Sr2Ge (Fm-3m) by SCAN → unit-cell volume (12 atoms) 445.0 Å³, volume per atom 37.08 Å³
orthorhombic Sn8SiC (Imm2) by PBE → unit-cell volume (20 atoms) 605.4 Å³
CaZn5O6 (P-4m2) by PBE → unit-cell volume 158.2 Å³, number of formula units Z 1
LiCuO2 (C2/m) by PBEsol → unit-cell volume 74.29 Å³, number of formula units Z 2
tetragonal SrZr2Pt2 (I4/mmm) by PBEsol → unit-cell volume (Z = 2) 232.0 Å³
rhombohedral Pb3Sn2S2Se3 (R3m) by rev-vdW-DF2 → unit-cell volume (hexagonal axes) 851.2 Å³, number of formula units Z 3
tetragonal AgIn3As2Te2 (P-4m2) by HSEsol → unit-cell volume 240.9 Å³, number of atoms in the cell 8
trigonal NiIr2Ga3 (P-3m1) by r2SCAN → unit-cell volume 160.6 Å³, number of formula units Z 2
orthorhombic CrTe2 (Cmcm) by rVV10 → unit-cell volume 313.7 Å³, number of formula units Z 4
trigonal RbK3Na2P2 (P3m1) by LC-ωPBE → unit-cell volume 243.9 Å³, number of formula units Z 1
rutile MoO2 by PBE → unit-cell volume 69.80 Å³, number of atoms in the cell 6
trigonal HfSSe (P3m1) by optB88-vdW → unit-cell volume 71.75 Å³, number of atoms in the cell 3
monoclinic CsThS2F (P2_1/m) by r2SCAN → unit-cell volume (10 atoms) 318.1 Å³
orthorhombic Zn5S3SeTe (Imm2) by PET-MAD-S 1.6+D3(BJ) (machine-learned potential) → unit-cell volume 429.9 Å³, number of atoms in the cell 20, volume per atom 21.50 Å³
monoclinic Ni2MnTe3 (P2_1/m) by r²SCAN+rVV10 → unit-cell volume 265.4 Å³, number of atoms in the cell 12
rhombohedral KLi3Fe(C2O4)3 (R-3c) by r²SCAN+U → unit-cell volume (hexagonal axes) 1690 Å³, number of formula units Z 6